Calculated properties

## double perovskite MgLaNaTeO$_{6}$
r²SCAN results
energy above hull (E$_{hull}$): 0.0 meV atom⁻¹
E$_{coh}$: 5.02 eV atom⁻¹
crystallographic density D$_{x}$: 5.61 g/cm³
ΔH$_{f}$ (incl. SOC): -2.408 eV atom⁻¹